At the r²SCAN level, Sr3ZnTa2O9 [P-3m1] shows a nearest neighbours (Ta–O) of 1.91 Å, a nearest neighbours (Zn–O) of 2.06 Å and a nearest neighbours (Sr–O) of 2.82 Å. According to r²SCAN, Sr2Pt4AuAs3 [P-4m2] has a nearest neighbours (Pt–As) of 2.41 Å, a nearest neighbours (Pt–Au) of 2.64 Å and a nearest neighbours (Sr–Au) of 3.33 Å. At the r²SCAN level, Ca4SmO(BO3)3 [Cm] shows a nearest neighbours (B–O) of 1.37 Å, a nearest neighbours (Sm–O) of 2.26 Å and a nearest neighbours (Ca–O) of 2.31 Å. According to r²SCAN+U, ClCuLaO₇Ta₂ [P4/mmm] has a nearest neighbours (Ta–O) of 1.78 Å, a nearest neighbours (Cu–O) of 1.84 Å, a nearest neighbours (La–O) of 2.66 Å and a nearest neighbours (Cu–Cl) of 2.73 Å. At the r²SCAN level, BiCaGdO₆Ra [C2/c] shows a nearest neighbours (Bi–O) of 2.08 Å, a nearest neighbours (Gd–O) of 2.23 Å, a nearest neighbours (Ca–O) of 2.40 Å and a nearest neighbours (Ra–O) of 2.78 Å. According to r²SCAN+rVV10, Br₈KNaTl₂ [I-4] has a nearest neighbours (Tl–Br) of 2.61 Å, a nearest neighbours (Na–Br) of 3.09 Å and a nearest neighbours (K–Br) of 3.22 Å. At the r²SCAN level, AuCSc₃ [P-6] shows a nearest neighbours (C–C) of 1.59 Å, a nearest neighbours (Sc–C) of 2.26 Å and a nearest neighbours (Sc–Au) of 2.70 Å. At the r²SCAN+rVV10 level, C18H22N8O2S2 [P-1] shows a nearest neighbours (C–H) of 1.08 Å, a nearest neighbours (C–O) of 1.22 Å, a nearest neighbours (C–N) of 1.31 Å, a nearest neighbours (C–C) of 1.40 Å and a nearest neighbours (C–S) of 1.75 Å.